{"compound": "tetragonal AgInSe₂", "system": "under biaxial strain of +1% in the (110) plane", "method": "DFT-HSE06", "strain normal to the (110) plane [%]": -0.944}